First-principles data

According to r2SCAN, SrRuOsP₂ [I4̄m2] has a density of states at the Fermi energy of 0.33 per eV per atom.
According to r2SCAN, Y5ZrRu6 [Immm] has a density of states at the Fermi energy of 0.53 per eV per atom.